r2SCAN+U predicts that CaCoF6Mg (No. 163) has a CV at 50 K of 27.9 J/(mol K), a CV at 100 K of 83.7 J/(mol K), a CV at 200 K of 159.3 J/(mol K), a CV at 298 K of 189.9 J/(mol K), a CV at 600 K of 215.1 J/(mol K) and a CV at 1000 K of 220.5 J/(mol K).

r²SCAN gives CrSSb (No. 198) a CV at 50 K of 15.9 J/(mol K), a CV at 100 K of 40.5 J/(mol K), a CV at 200 K of 62.4 J/(mol K), a CV at 298 K of 68.7 J/(mol K), a CV at 600 K of 73.2 J/(mol K) and a CV at 1000 K of 74.1 J/(mol K).

r²SCAN predicts that CuSnTi (No. 186) has a CV at 50 K of 21.9 J/(mol K), a CV at 100 K of 48.6 J/(mol K), a CV at 200 K of 66.3 J/(mol K), a CV at 298 K of 70.8 J/(mol K), a CV at 600 K of 73.8 J/(mol K) and a CV at 1000 K of 74.4 J/(mol K).

r²SCAN gives Cd2ZnS3 (Imm2) a CV at 50 K of 47.4 J/(mol K), a CV at 100 K of 86.4 J/(mol K), a CV at 200 K of 125.4 J/(mol K), a CV at 298 K of 138.0 J/(mol K), a CV at 600 K of 146.4 J/(mol K) and a CV at 1000 K of 148.8 J/(mol K).